Compound, Symmetry, System, Functional, Remark, Result
4H-SiC, -, "diffusion of the N_{Si}-V_{Si} complex, singly positive", RPA+ on HSE06's orbitals, "In r2SCAN a form with the empty site further from the guest, or the host further rearranged, lies up to 0.9 eV below the lowest compact form; In r2SCAN the search met a form with two or more host atoms on other elements' sites, 7.3 eV under the path's top; The program warned of excitonic_instability at the lowest form or on the highest hop, so an electronic state may not be the lowest; At the highest saddle the closed shell isn't the lowest electronic state; In earlier runs, with structures that HSE06 relaxed itself, its barrier was 7.64 eV, so r2SCAN's may not suit this or the later methods; HSE06's gap at that k-point is only 0.31 eV in one structure, and the RPA is unsure at small gaps; The program warned of excitonic_instability and gap_may_close; this method missed its lab check", migration energy barrier Em within the (0 0 1) plane 6.62 eV
Ba3NiSb2O9, P63mc, -, revPBE+D3, -, high-frequency relative permittivity 5.87
Ca8RhAg2, C2/m, -, DFT-r2SCAN, -, spectral width of the indefinite-permittivity range 0.00 eV; average interband contribution to Im(ε) in the 800–2500 nm range 29
Nb3SI3Br4, P3m1, -, r²SCAN+rVV10, -, cohesive energy 4.07 eV per atom; ρ_calc 5.47 g cm⁻³; formation energy per atom including spin-orbit coupling -1.000 eV per atom
Ba2LaSbO6, R-3, -, DFT-r2SCAN, -, minimum optical phonon frequency ω_min at the Γ point (imaginary modes negative) 34.79 cm-1; ε∞ (isotropic average) 4.013; directionally averaged long-wavelength refractive index 2.003; birefringence Δn (ne − no) -0.021
trigonal Si3N4 (10-10)/Bi2Te3 (0001) interface, -, -, r²SCAN+rVV10, -, W_sep 0.72 J/m2; shortest interatomic distance across the interface 2.06 Å; interfacial dipole energy -0.18 eV
NaPbTaO5, C2/c, -, DFT-r2SCAN, -, hole effective mass along a direction 8° from [101] 1.5 m0; effective hole mass parallel to b 5.3 m0; hole effective mass along a direction 15° from [10−1] 9.2 m0
Th (110) deposited on Sr3GeO (100), -, -, r²SCAN+rVV10 with HSE06 band edges, this method failed a lab check: a barrier's change between two metals on one substrate, Schottky barrier to the conduction band 0.63 eV; Schottky barrier to the valence band 0.03 eV
Nb10Si3B3, Fmm2, -, DFT-r2SCAN, -, Re εr at 633 nm wavelength 4.7; ε2 at 633 nm 22
TiTeSe2, Pm, -, r²SCAN+D3(BJ), -, cell volume per atom 23.1 Å^3/atom
CsGdO2, P6_3/mmc, -, DFT-HSE06, -, theoretical energy gap 4.20 eV
LuNi2Ge2, I4/mmm, -, r²SCAN+rVV10, -, cell volume per atom 15.2 Å^3/atom
Ag2Cu2TiS4, I-42m, holes, HSE06 with spin–orbit coupling, -, highest power factor normalised by the relaxation time at room temperature 14 ×10¹⁰ W/(m K² s); highest power factor normalised by the relaxation time at 600 K 30 ×10¹⁰ W/(m K² s); highest power factor normalised by the relaxation time at 900 K 39 ×10¹⁰ W/(m K² s)
A15 Nb3Al, -, -, vdW-DF3-opt2, -, cell volume per atom 17.2 Å^3/atom
amorphous Sb25Si7Se55.1Te12.9, -, -, a learned potential, the network and its density may be an artifact of the potential, volumetric mass density 4.835 g cm⁻³; atomic number density ρ0 31.516 atoms/nm³
K2YSbS4, P2/m, "Y_{Sb}⁰, vs. pure elements, 32 atoms/cell", DFT (LDA), doubtful: it includes the strain energy of another functional's geometry, formation energy E_f -5.05 eV
Ba2Pt4AuGe3, P-4m2, -, DFT-r2SCAN, -, cell volume per atom 21.3 Å^3/atom
Ba2Al2O5, Imma, "O_{i}, at the chemical potential limit most favorable to the defect", r²SCAN with HSE06 band edges, "further charges may be stable; The perfect crystal gains by a distortion that a defect or a carrier set off in another calculation, so it is probably unstable at 0 K, and these numbers are for the undistorted form", E_form at the VBM (q = -1) 1.96 eV; E_form at the VBM (q = -2) 3.50 eV
NiGe(BO3)2, R-3, -, r²SCAN+U, -, elastic stiffness C15 0.6 GPa
Pb2CdSe3, P-3m1, "(10-10) face, 7.3 Å thick", mBEEF, -, surface ionization potential 5.20 eV
Ca2Ni4InSb3, P-4m2, -, DFT-r2SCAN, -, wavelength of the reflectance dip 440 nm; reflectivity at the bottom of the spectral dip 30 %
double perovskite Sr2NdTaO6, -, -, DFT-r2SCAN, -, average on-site force constant of Sr 108 N/m; average on-site force constant of Nd 234 N/m; average on-site force constant of Ta 449 N/m; average on-site force constant of O 168 N/m
Ca3Zn2, Immm, -, DFT-r2SCAN, -, Re εr at 633 nm wavelength -12; ε2 at 633 nm 9.2
NiRhPtZn, I-4m2, -, DFT-r2SCAN, -, elastic stiffness C11 299 GPa; elastic stiffness C12 150 GPa; elastic stiffness C13 198 GPa; elastic stiffness C33 232 GPa; elastic stiffness C44 126 GPa; elastic stiffness C66 105 GPa